compound & space group & theory & result \\
\hline
EuRhIr & Imma & r²SCAN & unit cell volume 219.7 Å³; number of atoms in the cell 12; volume per atom 18.31 Å³ \\
ZnSb$_2$ & Pna2$_1$ & r2SCAN+rVV10 & volume of the conventional unit cell 367.8 Å³; number of atoms in the cell 12; volume per atom 30.65 Å³ \\
IrCo$_2$Cu$_2$Al & Imm2 & PET-OMat-S (machine-learned potential) & unit cell volume 151.3 Å³; number of atoms in the cell 12 \\
La$_2$O(CN$_2$)$_2$ & C2/c & r²SCAN & unit cell volume 500.8 Å³; number of formula units Z 4 \\
Fe4Ni & C2/m & PET-OMat-S (machine-learned potential) & volume of the conventional unit cell (Z = 2) 116.0 Å³ \\
KIF$_2$ & P6$_3$/mmc & DFT-LDA & unit cell volume 186.7 Å³; number of formula units Z 2 \\
Ag$_2$CuSnTe$_4$ & C2 & r²SCAN & unit cell volume 494.0 Å³; number of formula units Z 2 \\
SiPH6I & Cm & r2SCAN+D4 & unit cell volume 302.9 Å³; number of atoms in the cell 18 \\
Zr$_2$Ti$_2$O$_7$ & P$\bar{1}$ & r²SCAN & volume of the conventional unit cell 255.6 Å³; number of formula units Z 2 \\
δ-AuSn & - & PET-MAD-S 1.6 (machine-learned potential) & volume of the conventional unit cell 91.90 Å³; number of formula units Z 2 \\
Cu3Pt & Pm-3m & PET-OMAD-S (machine-learned potential) & cell volume V (Z = 1) 49.28 Å³ \\
CaRhSn2 & Cmcm & r²SCAN & unit cell volume 355.4 Å³; number of formula units Z 4 \\
CrRu5B12 & P-62m & r²SCAN & cell volume (18 atoms) 156.2 Å³ \\
FrTlAs & P$\bar{1}$ & r2SCAN+rVV10 & unit-cell volume (Z = 2) 231.6 Å³ \\
ordered LaPd$_2$Ga$_{0.5}$Al$_{1.5}$ & P$\bar{4}$m2 & GGA-PBEsol & volume of the conventional unit cell (10 atoms) 192.2 Å³; volume per atom 19.22 Å³ \\
AcCuPb & P6$_3$/mmc & r²SCAN & conventional cell volume (Z = 2) 169.2 Å³; volume per atom 28.20 Å³ \\